Pb2Cu10O4(SeO3)4Cl7 [Cm]
functional: r2SCAN+rVV10
ΔH_f: -0.90 eV/atom

LiCd2AlSe4 [I-4]
functional: rSCAN
ΔH_f: -1.01 eV/atom

LaRh12B6 (lanthanum rhodium boride) [R-3m, rhombohedral]
functional: DFT-r2SCAN
ΔH_f: -0.45 eV/atom

RbBaGaF6 (rubidium barium gallium fluoride) [P-31c, trigonal]
functional: DFT-r2SCAN
ΔH_f: -3.36 eV/atom

C4H9Cl2F3O3PTeSb [P21/c, monoclinic]
functional: r2SCAN+D3(BJ)
ΔH_f: -0.72 eV/atom

ZrRhAs (zirconium rhodium arsenide) [Pnma, orthorhombic]
functional: DFT-PBEsol
ΔH_f: -1.14 eV/atom

CuOsF6 (copper osmium fluoride) [P-31c, trigonal]
functional: DFT-r2SCAN
ΔH_f: -1.86 eV/atom

GaNb3O9 [Pmc21]
functional: DFT-r2SCAN
ΔH_f: -2.65 eV/atom